Simulation summary

Q: What does LDA give for monoclinic titanium tungsten carbide (TiWC) (Cm)?
A: The computed band gap is 0.0 eV.

Task: estimate the r2SCAN+rVV10 with HSE06 band edges result for Sn vacancy in Ag2ZnSnTe4 (I-4) (in the growth that favours it most) (remark: further charges may be stable).
Answer: formation energy with Fermi level at valence band top (charge -4) 5.55 eV

Task: estimate the rev-vdW-DF2 result for the (0001) surface of Rh (R-3m) (6.5 Å film) (remark: doubtful: it includes the strain energy of another functional's geometry).
Answer: surface energy 2.3 J/m²

Task: estimate the r2SCAN+U result for cubic lanthanum copper nickel oxide (LaCu3Ni4O12) (Im-3).
Answer: interband ε2 (3 eV) 5.7 and interband ε2 (5 eV) 3.6

Task: estimate the HSE result for monoclinic Rb4HCl2Br (P2/m) (-1% uniaxial strain along [100]).
Answer: computed smallest direct gap 4.685 eV, energy relative to the unstrained cell 0.180 meV/atom and uniaxial stress, positive in tension -0.157 GPa

Task: estimate the r²SCAN result for orthorhombic ordered LaGa0.5Al1.5 (Fmmm).
Answer: states at the Fermi level 0.52 per eV per atom

Q: What does r2SCAN+rVV10 give for F-43m AlAs(110) on Fd-3m Ge(110)?
A: The work of separation is 2.11 J/m², the shortest distance across is 2.47 Å and the interface dipole is -0.29 eV.

Q: What does HSE give for Si-site Co (CoSi) in non-crystalline HfSiO4 (mean over sites) (remark: this method failed its lab check; a learned potential made the glass)?
A: The effective correlation energy U (charge -1) is 0.95 eV and the effective correlation energy U (charge -2) is 2.89 eV.